First-principles data

r2SCAN+rVV10 predicts that KNaLi2(SO4)2 in P-3m1 has a net magnetic moment of 0.00 μB per formula unit.
PBEsol+SOC predicts that Cu4FeSi2S7 in C2 (remark: not the ground state) has a total spin moment per formula unit of 4.00 μB.
r2SCAN+rVV10 gives RbMn4AsSe3 in Cm, no. 8 a total spin moment of 0.00 μB per formula unit.
PBEsol predicts that the thorium cobalt hydride ThCo2H6 in P6/mmm, no. 191 (remark: the magnetic order is undecided) has a net magnetic moment of 1.0 μB/formula unit.
rev-vdW-DF2 gives Lu4O4TeSe in Cmmm a total spin moment of 0.00 μB/formula unit.
PBE predicts that MnCoPdNi in Pmmm (remark: another spin order may be lower) has a magnetic moment of 6.01 μB/formula unit.
HSE06 gives the potassium tin antimonide KSnSb in P6_3mc, no. 186 a net magnetic moment of 0.00 μB/formula unit.
MS2 gives copper(II) aluminate spinel (remark: in its own antiferromagnetic order) a magnetic moment per formula unit of 0.00 μB.
r²SCAN gives the rubidium barium gadolinium hydride RbBaGdH6 in Cc, no. 9 a total spin moment of 0.00 μB/formula unit.
r²SCAN gives the magnesium manganese phosphide Mg2MnP2 in Fdd2, no. 43 a total spin moment of 0.00 μB/formula unit.
r2SCANh predicts that Be16Te7SeS8 in I-4, no. 82 has a net moment per formula unit of 0.00 μB.
r²SCAN predicts that the magnesium niobium oxide MgNb3O3 in Pm-3m, no. 221 has a total magnetic moment per formula unit of 0.00 μB.